Q: What does r²SCAN give for lanthanum orthoniobate (space group P2/c) (calculated at 300 K)?
A: The median free path (heat carriers) is 23 nm, the median speed (heat carriers) is 3.0 km/s and the median lifetime (heat carriers) is 7.0 ps.